With r²SCAN+U, we obtain for V3BaO8 (#11) a vib. entropy (50 K) of 26 J/(mol K), a vib. entropy (100 K) of 78 J/(mol K), a vib. entropy (200 K) of 178 J/(mol K), a vib. entropy (298 K) of 258 J/(mol K), a vib. entropy (600 K) of 432 J/(mol K) and a vib. entropy (1000 K) of 576 J/(mol K).

Calculations on Zn3Ni12V (#123) with r²SCAN yield an E above hull of 11 meV per atom, a cohesive energy (E_coh) of 4.21 eV per atom, a density of states at the Fermi level of 0.59 per eV per atom, a bare linear specific-heat coefficient γ_b of 22.1 mJ/(mol K²) and a ρ_calc of 9.01 g/cm³.